First-principles data

crystal; symmetry; system; theory; resistivity change with the assumed scattering rate scaled by 0.1 [%]
CrB-type CoY; Cmcm, orthorhombic; double counting: fixed, bands: r2scan, kelvin: 600; r2SCAN+DMFT at 600 K with a fixed double counting; 82